Simulation summary

AM05 gives tetragonal Heusler SnFeRh2 a volume of the conventional unit cell of 116.2 Å³ and a number of atoms in the cell of 8.
DFT-r2SCAN predicts that orthorhombic VZn2N3 (Cmc21) has a conventional cell volume (24 atoms) of 275.0 Å³ and a volume per atom of 11.46 Å³.
DFT-HSE06 predicts that orthorhombic Co2LaSbAs (Fmm2) (remark: doubtful) has a unit-cell volume (Z = 4) of 411.0 Å³.
DFT-r2SCAN gives orthorhombic gallium monosulfide (GaS) (Pnnm) a conventional cell volume (Z = 4) of 182.7 Å³ and a volume per atom of 22.84 Å³.
PET-MAD-S 1.6 (machine-learned potential) predicts that rhombohedral HfZnO3 (R-3) has a unit cell volume (hexagonal axes, Z = 6) of 345.1 Å³ and a volume per atom of 11.50 Å³.
DFT-PBEsol predicts that hexagonal SnHf4C2As (P-6m2) has a conventional cell volume of 129.8 Å³, a number of formula units Z of 1 and a volume per atom of 16.22 Å³.
r2SCAN+rVV10 predicts that tetragonal calcium nickel nitride (CaNiN) (P42/mmc) has a cell volume of 86.64 Å³, a number of formula units Z of 2 and a volume per atom of 14.44 Å³.
MACE-MPA-0 (machine-learned potential) predicts that HfGeTiO6 (P3m1) has a volume of the unit cell of 88.64 Å³ and a number of formula units Z of 1.
DFT-r2SCAN gives cubic Be2W (Fd-3m) a volume of the conventional unit cell (Z = 8) of 249.1 Å³.
DFT-HSE06 predicts that orthorhombic CdAsP (Pna21) has a unit-cell volume (12 atoms) of 304.8 Å³ and a volume per atom of 25.40 Å³.
DFT-r2SCAN gives tetragonal CdPbGeS4 (I-4) a conventional cell volume (Z = 2) of 340.9 Å³.
SevenNet-l3i5 (machine-learned potential) predicts that orthorhombic Al2YLa (Amm2) has a volume of the unit cell of 220.2 Å³ and a number of formula units Z of 2.